Calculated properties

CaAgSb (Pnma)
functional: r²SCAN+D3(BJ)-ATM
unit cell volume (Z = 4): 294.3 Å³

BaZnGe (P63/mmc)
functional: r²SCAN
unit cell volume: 165.7 Å³
number of formula units Z: 2

Ti2GaN (P63/mmc)
functional: r²SCAN
conventional cell volume: 103.1 Å³
number of atoms in the cell: 8

Rh4CoNiAl6 (C2/m)
functional: r²SCAN
volume of the unit cell (24 atoms): 305.0 Å³
volume per atom: 12.71 Å³

HfZrC2 (P4/mmm)
functional: PET-MAD-S 1.6 (machine-learned potential)
unit cell volume: 51.33 Å³
number of formula units Z: 1

NiRu (R-3m)
functional: PET-OMat-S (machine-learned potential)
unit cell volume (hexagonal axes, Z = 3): 74.77 Å³

Cu2InAlS4 (I-42m)
functional: PET-OMAD-S (machine-learned potential)
cell volume V: 309.2 Å³
number of formula units Z: 2

YZrIn4 (F-43m)
functional: HSE06
unit cell volume: 564.5 Å³
number of formula units Z: 4

LaTi2CoPd (I4mm)
functional: vdW-DF-cx
unit cell volume: 187.1 Å³
number of atoms in the cell: 10
volume per atom: 18.71 Å³

CdPb3S3Se (R3m)
functional: HSE06
unit cell volume (hexagonal axes, Z = 3): 612.7 Å³

Cd4MgSe5 (I-4m2)
functional: GGA-PBEsol
cell volume V: 556.1 Å³
number of atoms in the cell: 20

GdInN2 (R-3m)
functional: r²SCAN
cell volume V (hexagonal axes, 12 atoms): 167.7 Å³

alpha-SnS (Pnma)
functional: LDA
remark: doubtful: it relaxed to a cell whose proportions differ from the given one's by over 8%
conventional cell volume: 181.4 Å³
number of atoms in the cell: 8
volume per atom: 22.68 Å³

NbMo3O8 (C222)
functional: GGA-PBEsol
volume of the conventional unit cell (Z = 2): 305.9 Å³

Mg3(PO4)2 (R3)
functional: r²SCAN
volume of the conventional unit cell (hexagonal axes, 117 atoms): 1542 Å³
volume per atom: 13.18 Å³

MnSnAl (P42/mmc)
functional: GGA-PBEsol
volume of the conventional unit cell: 105.8 Å³
number of atoms in the cell: 6